{"compound": "URhPtGaSi", "space_group": "P4/nmm, #129", "method": "r2SCAN", "volume of the unit cell [Å³]": 177.8, "number of atoms in the cell": 10, "volume per atom [Å³]": 17.78}
{"compound": "CaMn(CO3)2", "space_group": "R-3", "method": "r2SCAN", "volume of the conventional unit cell (hexagonal axes, 30 atoms) [Å³]": 335.4}